Computed values

* Ba$_4$Sn$_2$O (P2$_1$/m): DFT-r2SCAN total spin moment per formula unit 0.00 μB
* WNi4Al (F-43m): DFT-PBEsol (remark: doubtful; another spin order may be lower) total magnetic moment 0.51 μB/formula unit
* Co2GaGe (Fm-3m): DFT-HSE06 net moment 1.8 μB/formula unit
* Ga$_2$Sn$_2$Ge (I-4): r²SCAN+rVV10 net moment 0.00 μB per formula unit
* Li$_2$Nb$_5$Pd (P4/nmm): DFT-r2SCAN magnetic moment 0.00 μB per formula unit
* C40 CrSi2 (P6222): DFT-r2SCAN net moment per formula unit 0.00 μB
* Na$_2$ZnGeO$_4$ (I-4): r²SCAN+rVV10 net magnetic moment per formula unit 0.00 μB
* Li$_4$CrV$_3$O$_8$ (C2/m): r²SCAN+U (remark: the magnetic order is undecided) net moment 3.00 μB/formula unit